First-principles data

When Ga2ScInN4 (space group R-3m) is calculated with PET-MAD-S 1.6 (machine-learned potential), the conventional cell volume (hexagonal axes) is 255.3 Å³, the number of formula units Z is 3 and the volume per atom is 10.64 Å³. When orthorhombic Cu$_2$SnTe$_4$Tl$_2$ (space group No. 42) is calculated with DFT-HSE06, the unit cell volume is 1056 Å³, the number of atoms in the cell is 36 and the volume per atom is 29.33 Å³. When BiScO3 (space group Pm-3m) is calculated with DFT-PBEsol, the volume of the unit cell (Z = 1) is 64.92 Å³ and the volume per atom is 12.98 Å³. We ran DFT-r2SCAN on orthorhombic Ge$_2$InLa$_2$ (space group No. 55) and found that its volume of the conventional unit cell is 532.2 Å³ and its number of formula units Z is 4. When orthorhombic Si$_5$Ta$_6$ (space group No. 72) is calculated with DFT-r2SCAN, the unit cell volume is 680.7 Å³ and the number of formula units Z is 4. We ran r2SCAN+rVV10 on spinel MgTe$_4$Y$_2$ and found that its conventional cell volume is 1945 Å³, its number of atoms in the cell is 56 and its volume per atom is 34.74 Å³. When trigonal strontium hexafluorotitanate (space group No. 163) is calculated with r2SCAN+U, the cell volume V is 261.1 Å³ and the number of formula units Z is 2. When YPd2Si2 (space group I4/mmm) is calculated with DFT (LDA), the unit-cell volume (Z = 2) is 162.6 Å³. We ran DFT (LDA) on rhombohedral ordered In$_{0.5}$Al$_{0.5}$P$_{0.25}$As$_{0.75}$ (space group No. 160) and found that its unit-cell volume (hexagonal axes, 24 atoms) is 582.2 Å³ and its volume per atom is 24.26 Å³. We ran DFT-r2SCAN on tetragonal MgN$_4$Sc$_2$Zr (space group No. 123) and found that its unit cell volume is 91.52 Å³ and its number of formula units Z is 1. When tungsten is calculated with PET-MAD-S 1.6 (machine-learned potential), the cell volume V is 31.87 Å³ and the number of atoms in the cell is 2. When trippkeite copper(II) metaarsenite is calculated with r2SCAN, at 300 K with vibrations, the unit cell volume is 426.4 Å³ and the number of atoms in the cell is 28. When BaVNiAsP (space group C2221) is calculated with PET-OMat-S (machine-learned potential), the unit cell volume (20 atoms) is 409.8 Å³. We ran DFT-r2SCAN on tetragonal Br$_2$F$_2$GeTl$_2$ (space group No. 139) and found that its volume of the conventional unit cell (14 atoms) is 343.0 Å³ and its volume per atom is 24.50 Å³. When VSbP (space group Pmm2) is calculated with r2SCAN+rVV10, the conventional cell volume (78 atoms) is 1455 Å³. When cubic Cd$_3$PbTe$_4$ (space group No. 221) is calculated with DFT-r2SCAN (remark: doubtful), the cell volume (Z = 1) is 238.6 Å³. We ran PET-OMat-S (machine-learned potential) on trigonal Al$_2$Ga$_3$InSb$_6$ (space group No. 156) and found that its cell volume is 374.2 Å³ and its number of atoms in the cell is 12. When rhombohedral BiSb$_2$Sn$_2$ (space group No. 166) is calculated with r2SCAN+rVV10, the unit cell volume (hexagonal axes, Z = 3) is 445.1 Å³. When monoclinic Ba$_2$LaNbO$_6$ (space group No. 14) is calculated with DFT-HSE06, the cell volume (Z = 2) is 321.0 Å³. When trigonal CaN$_2$Zn$_2$ (space group No. 164) is calculated with r2SCAN+rVV10, the volume of the unit cell (Z = 1) is 60.65 Å³. When trigonal CSi$_5$ (space group No. 156) is calculated with Tersoff (force field), the unit cell volume (6 atoms) is 97.99 Å³. We ran r2SCAN+rVV10 on BaLaF5 (space group C2/c) and found that its conventional cell volume (Z = 4) is 454.2 Å³. We ran r2SCAN+rVV10 on monoclinic C$_6$H$_{16}$CdN$_2$O$_{11}$ (space group No. 15) and found that its unit-cell volume is 1233 Å³ and its number of atoms in the cell is 144. We ran DFT-r2SCAN on cubic N$_3$OTi$_4$ (space group No. 221) and found that its cell volume is 76.08 Å³ and its number of formula units Z is 1. We ran DFT (LDA) on AlInWO6 (space group P312) and found that its cell volume V is 92.94 Å³ and its number of formula units Z is 1. We ran DFT-r2SCAN on hexagonal MgSrZn (space group No. 187) and found that its volume of the conventional unit cell (3 atoms) is 87.70 Å³ and its volume per atom is 29.23 Å³. When SnO2 (space group P3121) is calculated with DFT-PBEsol, the unit cell volume (9 atoms) is 148.0 Å³ and the volume per atom is 16.45 Å³. We ran r2SCAN+rVV10 on triclinic OsTe$_4$W$_2$ (space group No. 2) and found that its unit-cell volume (14 atoms) is 354.8 Å³ and its volume per atom is 25.34 Å³. We ran DFT-PBEsol on tetragonal Al$_4$CoNbNi$_2$ (space group No. 123) and found that its unit cell volume is 103.4 Å³ and its number of formula units Z is 1. When rhombohedral Ag$_6$Ga$_8$Zn (space group No. 148) is calculated with DFT-r2SCAN, the cell volume V (hexagonal axes, 45 atoms) is 819.9 Å³. When AuInSSe (space group R3m) is calculated with SevenNet-l3i5 (machine-learned potential), the cell volume V (hexagonal axes, Z = 3) is 296.9 Å³ and the volume per atom is 24.74 Å³. When orthorhombic BiOS$_2$Y (space group No. 46) is calculated with SevenNet-0 (machine-learned potential), the unit cell volume (Z = 4) is 417.2 Å³.